First-principles data

## C14H12O2Se (C2/c)
r2SCAN+rVV10 results
hole effective mass mh* at 5° from [100]: 4.9 m_e
hole effective mass along the b axis: 6.3 m_e
hole effective mass mh* at 5° from the (001) normal: 12 m_e

## Zn2Mg7Sr3 (R-3m)
DFT (r2SCAN) results
perceptual lightness L*: 87
CIELAB a*: 1
CIELAB b* (+ yellow, − blue): 6
metric chroma C*ab: 6

## V2Ni3Zn (P4/mmm)
DFT-PBEsol results
V/N: 11.5 Å³/atom

## SnRbIO6 (P6322), electrons in the conduction band
r2SCAN+SOC results
Seebeck coefficient S at T = 600 K and doping concentration 1e+18 cm⁻³: -523 μV/K
Seebeck coefficient S at T = 600 K and doping concentration 1e+19 cm⁻³: -327 μV/K
Seebeck coefficient S at T = 600 K and doping concentration 1e+20 cm⁻³: -148 μV/K
Seebeck coefficient S at T = 600 K and doping concentration 1e+21 cm⁻³: -43 μV/K

## Pt15ZrMg4 (P4/mmm)
DFT (r2SCAN) results
Zr 4d contribution to N(EF) in states per eV per Zr atom: 0.31
Pt 5d contribution to N(EF) in states per eV per Pt atom: 0.85

## Cu8BaP4(001) (I4/m), Cu8BaP4 termination above Cu8BaP4
DFT (r2SCAN) results
perpendicular relaxation of the outermost phosphorus atoms away from the slab's central plane: 0.12 Å
perpendicular relaxation of the outermost barium atoms away from the slab's central plane: -0.02 Å

## Au2ClF3 (P-1)
rVV10 results
remark: doubtful
relative energy taking the C2 atomic ordering with 50% unlike-species pairs as zero: -26.58 meV atom⁻¹

## AlCa5 (Pnma)
DFT (r2SCAN) results
d ln μ/d ln V of the magnetic moment μ: -0.20
inverse volume compressibility: 20.2 GPa